First-principles data

Compound  Space group  Case  Method  S at carrier concentration 1e+18 cm⁻³ and T = 600 K [μV K⁻¹]  S at carrier concentration 1e+19 cm⁻³ and T = 600 K [μV K⁻¹]  S at carrier concentration 1e+20 cm⁻³ and T = 600 K [μV K⁻¹]  S at carrier concentration 1e+21 cm⁻³ and T = 600 K [μV K⁻¹]
BaBOF3  P21/c  electrons  HSE06 + SOC  -504  -308  -138  -68